PtO$_2$(O$_2$) (space group C2/m)
functional: r2SCAN+rVV10
electrons per atom (filled shells, Pt 5d): 7.6
band centre from the valence band top (filled shells, Pt 5d): -3.71 eV
electrons per atom (filled shells, O 2p): 4.3
band centre from the valence band top (filled shells, O 2p): -4.56 eV

Ca2CoIr3Ge4 (space group P-4m2)
functional: DFT (r2SCAN)
electrons per atom (filled shells, Co 3d): 8.0
band centre from the Fermi level (filled shells, Co 3d): -1.59 eV
electrons per atom (filled shells, Ir 5d): 8.2
band centre from the Fermi level (filled shells, Ir 5d): -3.14 eV
electrons per atom (filled shells, Ge 4s): 1.5
band centre from the Fermi level (filled shells, Ge 4s): -9.47 eV

PdBiAs2 (space group C2/m)
functional: DFT (r2SCAN)
electrons per atom (filled shells, As 4s): 1.7
band centre from the Fermi level (filled shells, As 4s): -10.99 eV
electrons per atom (filled shells, As 4p): 3.3
band centre from the Fermi level (filled shells, As 4p): -3.54 eV

Cs2CuAuH6 (space group I4/mmm)
functional: DFT (r2SCAN)
electrons per atom (filled shells, H 1s): 1.4
band centre from the valence band top (filled shells, H 1s): -3.22 eV

LaY3Cu4 (space group P4/mmm)
functional: DFT (r2SCAN)
electrons per atom (filled shells, La 5d): 2.6
band centre from the Fermi level (filled shells, La 5d): -2.00 eV
electrons per atom (filled shells, La 4f): 0.2
band centre from the Fermi level (filled shells, La 4f): -1.45 eV
electrons per atom (filled shells, Y 4d): 2.2
band centre from the Fermi level (filled shells, Y 4d): -1.94 eV

Zr$_2$CoAs (space group Amm2)
functional: DFT (r2SCAN)
electrons per atom (filled shells, Zr 4d): 3.1
band centre from the Fermi level (filled shells, Zr 4d): -2.33 eV
electrons per atom (filled shells, Co 3d): 7.7
band centre from the Fermi level (filled shells, Co 3d): -2.40 eV
electrons per atom (filled shells, As 4s): 1.5
band centre from the Fermi level (filled shells, As 4s): -12.27 eV

C11H14ClNO3S (space group P-1)
functional: r2SCAN+rVV10
electrons per atom (filled shells, N 2p): 4.1
band centre from the valence band top (filled shells, N 2p): -5.52 eV
electrons per atom (filled shells, S 3p): 1.6
band centre from the valence band top (filled shells, S 3p): -7.46 eV
electrons per atom (filled shells, Cl 3p): 5.0
band centre from the valence band top (filled shells, Cl 3p): -2.80 eV

rubidium germyl (RbGeH$_3$) (space group P2$_1$/m)
functional: DFT (r2SCAN)
electrons per atom (filled shells, Rb 4p): 6.0
band centre from the valence band top (filled shells, Rb 4p): -10.96 eV
electrons per atom (filled shells, Ge 4s): 1.5
band centre from the valence band top (filled shells, Ge 4s): -7.00 eV
electrons per atom (filled shells, Ge 4p): 2.8
band centre from the valence band top (filled shells, Ge 4p): -2.24 eV

Sr$_2$Al$_3$O$_6$F (space group P-1)
functional: DFT (r2SCAN)
electrons per atom (filled shells, Al 3p): 0.7
band centre from the valence band top (filled shells, Al 3p): -2.68 eV
electrons per atom (filled shells, O 2p): 5.3
band centre from the valence band top (filled shells, O 2p): -1.67 eV
electrons per atom (filled shells, F 2p): 5.8
band centre from the valence band top (filled shells, F 2p): -2.44 eV

AsAtO$_5$ (space group Cc)
functional: DFT (r2SCAN)
electrons per atom (filled shells, As 4s): 0.5
band centre from the valence band top (filled shells, As 4s): -9.09 eV
electrons per atom (filled shells, As 4p): 1.1
band centre from the valence band top (filled shells, As 4p): -5.11 eV
electrons per atom (filled shells, At 6p): 1.9
band centre from the valence band top (filled shells, At 6p): -5.59 eV

CaLa$_3$Ru (space group Cm)
functional: DFT (r2SCAN)
electrons per atom (filled shells, La 5d): 2.2
band centre from the Fermi level (filled shells, La 5d): -1.54 eV
electrons per atom (filled shells, La 4f): 0.2
band centre from the Fermi level (filled shells, La 4f): -1.77 eV
electrons per atom (filled shells, Ru 4d): 7.4
band centre from the Fermi level (filled shells, Ru 4d): -2.55 eV

La$_4$GeS$_3$ (space group I4/mmm)
functional: r2SCAN+rVV10
electrons per atom (filled shells, La 5d): 2.0
electrons per atom (filled shells, La 4f): 0.2
band centre from the Fermi level (filled shells, La 4f): -2.34 eV
electrons per atom (filled shells, Ge 4s): 1.3
band centre from the Fermi level (filled shells, Ge 4s): -7.86 eV
electrons per atom (filled shells, Ge 4p): 2.9